Calculated properties

1. GaTiFe2 in Fm-3m: r2SCAN E_above_hull 103 meV atom⁻¹, cohesive energy of the solid 4.40 eV atom⁻¹, density of states at the Fermi level 1.41 per eV per atom, band value of the electronic specific heat coefficient 13.28 mJ/(mol K²), crystal density 7.19 g cm⁻³
2. IrNiP in P4/nmm: PBEsol+DMFT Sommerfeld parameter γ 0.651 mJ/(mol K²)
3. IrNi2Hf in P4/mmm: r2SCAN E_above_hull 0.0 meV atom⁻¹, cohesive energy of the solid 6.32 eV atom⁻¹, density of states at the Fermi level 0.65 per eV per atom, band value of the electronic specific heat coefficient 6.16 mJ/(mol K²), crystal density 14.86 g cm⁻³, heat of formation with spin-orbit effects included -0.619 eV atom⁻¹
4. V5TiS6 in P-31m: PBEsol+DMFT Sommerfeld parameter γ 43.07 mJ/(mol K²)
5. DyCo2Ge2 in I4/mmm: PBEsol+DMFT Sommerfeld parameter γ 9.525 mJ/(mol K²)
6. CaLaRu2Ge2 in P4mm: r2SCAN E_above_hull 0.0 meV atom⁻¹, cohesive energy of the solid 5.07 eV atom⁻¹, density of states at the Fermi level 0.61 per eV per atom, band value of the electronic specific heat coefficient 8.70 mJ/(mol K²), crystal density 6.81 g cm⁻³
7. Al3AgMg in P21/m: r2SCAN E_above_hull 78 meV atom⁻¹, cohesive energy of the solid 3.09 eV atom⁻¹, density of states at the Fermi level 0.28 per eV per atom, band value of the electronic specific heat coefficient 3.30 mJ/(mol K²), crystal density 3.94 g cm⁻³
8. GaPtLu in Pnma: r2SCAN E_above_hull 0.0 meV atom⁻¹, cohesive energy of the solid 5.47 eV atom⁻¹, density of states at the Fermi level 0.44 per eV per atom, band value of the electronic specific heat coefficient 3.12 mJ/(mol K²), crystal density 13.13 g cm⁻³, heat of formation with spin-orbit effects included -1.179 eV atom⁻¹
9. AgMgY2 in P4/mmm: r2SCAN E_above_hull 35 meV atom⁻¹, cohesive energy of the solid 3.39 eV atom⁻¹, density of states at the Fermi level 0.56 per eV per atom, band value of the electronic specific heat coefficient 5.24 mJ/(mol K²), crystal density 5.06 g cm⁻³
10. Pd9ScSb2 in P4/mmm: r2SCAN E_above_hull 30 meV atom⁻¹, cohesive energy of the solid 4.38 eV atom⁻¹, density of states at the Fermi level 0.37 per eV per atom, band value of the electronic specific heat coefficient 10.3 mJ/(mol K²), crystal density 10.76 g cm⁻³, heat of formation with spin-orbit effects included -0.537 eV atom⁻¹
11. TaMoO4 in I41md: r2SCAN+U phonon entropy at 50 K 7.2 J/(mol K), phonon entropy at 100 K 28.2 J/(mol K), phonon entropy at 200 K 76.2 J/(mol K), phonon entropy at 298 K 117.6 J/(mol K), phonon entropy at 600 K 207.6 J/(mol K), phonon entropy at 1000 K 280.2 J/(mol K)
12. Ba4SbAsO in I4mm: r2SCAN+rVV10 phonon entropy at 50 K 67.9 J/(mol K), phonon entropy at 100 K 151.2 J/(mol K), phonon entropy at 200 K 256.9 J/(mol K), phonon entropy at 298 K 322.7 J/(mol K), phonon entropy at 600 K 442.4 J/(mol K), phonon entropy at 1000 K 531.3 J/(mol K)
13. WScN3 in P21/m: PET-OMAD-S (machine-learned potential) lowest optical phonon frequency at Γ (imaginary shown as negative) 85.34 cm-1, linear CTE α_avg (300 K) 8.941 ppm/K, Gruneisen gamma at 300 K 0.893, heat capacity at 300 K under constant pressure 90.15 J/(mol K), S_298.15 90.45 J/(mol K)
14. Zn7CaO8 in P3m1: r2SCAN heat capacity at constant volume (50 K) 64 J/(mol K), heat capacity at constant volume (100 K) 146 J/(mol K), heat capacity at constant volume (200 K) 261 J/(mol K), heat capacity at constant volume (298 K) 322 J/(mol K), heat capacity at constant volume (600 K) 376 J/(mol K), heat capacity at constant volume (1000 K) 390 J/(mol K)
15. InCu2Pd6 in C2/m: r2SCAN E_above_hull 43 meV atom⁻¹, cohesive energy of the solid 4.11 eV atom⁻¹, density of states at the Fermi level 0.56 per eV per atom, band value of the electronic specific heat coefficient 11.97 mJ/(mol K²), crystal density 11.04 g cm⁻³
16. B20 chromium monogermanide (CrGe) in P213, [111] axis strained by +1.5%, remaining dimensions unchanged: PBEsol+DMFT Sommerfeld parameter γ 14.132 mJ/(mol K²)
17. FeRe4Si3 in I4/mcm: PBEsol+DMFT Sommerfeld parameter γ 25.768 mJ/(mol K²)
18. Ga2Au4Sc3 in C2/m: r2SCAN E_above_hull 52 meV atom⁻¹, cohesive energy of the solid 4.27 eV atom⁻¹, density of states at the Fermi level 0.42 per eV per atom, band value of the electronic specific heat coefficient 8.91 mJ/(mol K²), crystal density 10.66 g cm⁻³, heat of formation with spin-orbit effects included -0.809 eV atom⁻¹
19. La3Ni2Rh2Ge4 in Immm: r2SCAN E_above_hull 28 meV atom⁻¹, cohesive energy of the solid 5.16 eV atom⁻¹, density of states at the Fermi level 0.63 per eV per atom, band value of the electronic specific heat coefficient 16.4 mJ/(mol K²), crystal density 7.80 g cm⁻³
20. Pt2Ni in Immm: r2SCAN E_above_hull 55 meV atom⁻¹, cohesive energy of the solid 5.41 eV atom⁻¹, density of states at the Fermi level 1.03 per eV per atom, band value of the electronic specific heat coefficient 7.32 mJ/(mol K²), crystal density 17.78 g cm⁻³, heat of formation with spin-orbit effects included -0.062 eV atom⁻¹
21. Ca2Pt4GeSb3 in P-4m2: r2SCAN E_above_hull 90 meV atom⁻¹, cohesive energy of the solid 4.61 eV atom⁻¹, density of states at the Fermi level 0.49 per eV per atom, band value of the electronic specific heat coefficient 11.7 mJ/(mol K²), crystal density 9.94 g cm⁻³, heat of formation with spin-orbit effects included -0.741 eV atom⁻¹
22. GaTaAs in P4/nmm: r2SCAN, harmonic r2SCAN ratio of the top to the bottom of the first phonon gap (1 if gapless) 1, r2SCAN ZPE 31.1 meV atom⁻¹, r2SCAN vibrational entropy at 298 K 97.5 J/(mol K)
23. RhRuY2 in P4/mmm: r2SCAN E_above_hull 6 meV atom⁻¹, cohesive energy of the solid 5.60 eV atom⁻¹, density of states at the Fermi level 0.44 per eV per atom, band value of the electronic specific heat coefficient 4.12 mJ/(mol K²), crystal density 8.05 g cm⁻³
24. Ba2Y(CO3)2F3 in Pbcn: r2SCAN heat capacity at constant volume (50 K) 55 J/(mol K), heat capacity at constant volume (100 K) 136 J/(mol K), heat capacity at constant volume (200 K) 214 J/(mol K), heat capacity at constant volume (298 K) 251 J/(mol K), heat capacity at constant volume (600 K) 305 J/(mol K), heat capacity at constant volume (1000 K) 329 J/(mol K)
25. Ti6In2O in C2/m: r2SCAN E_above_hull 0.0 meV atom⁻¹, cohesive energy of the solid 4.81 eV atom⁻¹, density of states at the Fermi level 0.47 per eV per atom, band value of the electronic specific heat coefficient 10.08 mJ/(mol K²), crystal density 6.03 g cm⁻³
26. FeRe in Pmma, at the lattice parameters of MnFe: PBEsol+DMFT Sommerfeld parameter γ 4.096 mJ/(mol K²)
27. MoGdO4Br in P-1: r2SCAN phonon entropy at 50 K 24.5 J/(mol K), phonon entropy at 100 K 67.2 J/(mol K), phonon entropy at 200 K 137.9 J/(mol K), phonon entropy at 298 K 190.4 J/(mol K), phonon entropy at 600 K 296.1 J/(mol K), phonon entropy at 1000 K 380.8 J/(mol K)
28. Fe2Co3Pt4 in C2/m: r2SCAN E_above_hull 48 meV atom⁻¹, cohesive energy of the solid 5.35 eV atom⁻¹, density of states at the Fermi level 0.56 per eV per atom, band value of the electronic specific heat coefficient 11.79 mJ/(mol K²), crystal density 14.7 g cm⁻³, heat of formation with spin-orbit effects included -0.205 eV atom⁻¹
29. TiNb5Sb2 in P-4m2: r2SCAN E_above_hull 12 meV atom⁻¹, cohesive energy of the solid 5.61 eV atom⁻¹, density of states at the Fermi level 0.97 per eV per atom, band value of the electronic specific heat coefficient 18.24 mJ/(mol K²), crystal density 8.59 g cm⁻³, heat of formation with spin-orbit effects included -0.364 eV atom⁻¹
30. Mg2Co3MnS8 in R-3m: r2SCAN E_above_hull 99 meV atom⁻¹, cohesive energy of the solid 4.00 eV atom⁻¹, density of states at the Fermi level 0.22 per eV per atom, band value of the electronic specific heat coefficient 7.4 mJ/(mol K²), crystal density 3.69 g cm⁻³
31. ZrMgLa2O in P4/mmm: r2SCAN E_above_hull 84 meV atom⁻¹, cohesive energy of the solid 4.83 eV atom⁻¹, density of states at the Fermi level 0.73 per eV per atom, band value of the electronic specific heat coefficient 8.65 mJ/(mol K²), crystal density 5.56 g cm⁻³
32. Ag2Ti in P6/mmm: PET-OMAD-S (machine-learned potential) S_298.15 111.00 J/(mol K)